DFT results

- Sr2ClF3 (space group Pn-3m): PET-OMAD-S (machine-learned potential) Γ-point frequency of the computational cell's topmost phonon branch 303.5 cm^-1
- BaMgHgP (space group P4/nmm): r2SCAN+rVV10 ρ 5.95 g cm⁻³, formation energy ΔE_cp relative to the most competing phases 89 meV/atom, cohesion energy 2.92 eV atom⁻¹, DOS at E_F 0.37 per eV per atom
- Gd6PtAu2 (space group P-62m): DFT (PBE) largest site-resolved magnetic moment 7.23 Bohr magnetons, saturation magnetisation μ_0M_s 2.21 T, magnitude of the spin polarisation of the Fermi-level density of states 0.0 %, ferromagnetic stabilization energy relative to the lowest competing magnetic order 19 meV per magnetic atom
- Mg5Cd2O7 (space group I4/mmm), under biaxial strain of +1.5% in the (001) plane: DFT (PBE) calculated minimum direct energy gap 2.254 eV
- CoMnS2 (space group P-4m2): r2SCAN+rVV10 mean atomic volume 19 Å^3/atom
- WRuO4 (space group Cmmm): r2SCAN meta-GGA electronic DOS in a window of about ±0.2 eV centered on the Fermi energy 0.393 states/eV per atom
- CdMnS2 (space group R3m): HSE06 hybrid DFT mean atomic volume 24 Å^3/atom
- Pt4TeS3 (space group I-42m): DFT (PBEsol) heat of formation -0.3 eV atom⁻¹
- boron monophosphide (space group P6_3/mmc), sheet, layer number N = 1: DFT-LDA cleaving energy 0.2 J/m2
- HfSiC2 (space group R3m), under biaxial strain of +2.4% in the (0001) plane: DFT (PBEsol) (remark: doubtful) hole effective mass (harmonic mean over directions) 1.098 m0
- PuB (space group I4/mmm): DFT (PBE) heat of formation 0.5 eV atom⁻¹
- VNbCN (space group P3m1): DFT (PBEsol) electron-phonon resistivity at 300 K 23 micro-ohm cm